First-principles data

revM06 run on tetragonal Zn2TeSe (space group I-42d) finished: calculated energy band gap = 3.62 eV [experiment: ZnSe0.5Te0.5 (alloy, F-43m): band gap = 2.12 eV]
r²SCAN run on V4GeC2S (space group P-6m2) finished: imaginary part of the interband dielectric function at 0.5 eV = 82, imaginary part of the interband dielectric function at 0.75 eV = 62, imaginary part of the interband dielectric function at 1 eV = 62, imaginary part of the interband dielectric function at 1.25 eV = 35, imaginary part of the interband dielectric function at 1.5 eV = 25, imaginary part of the interband dielectric function at 2 eV = 15
HSE06 with spin–orbit coupling run on orthorhombic SnCu2BaSe4 (space group Ama2), conduction-band electrons finished: peak τ-scaled power factor σS²/τ at room temperature = 7.1 ×10¹⁰ W/(m K² s), peak τ-scaled power factor σS²/τ at 600 K = 17 ×10¹⁰ W/(m K² s), peak τ-scaled power factor σS²/τ at 900 K = 23 ×10¹⁰ W/(m K² s)
r²SCAN run on NdGdZn2As2O2 (space group P4mm) finished: average volume per atom = 18.0 Å3/atom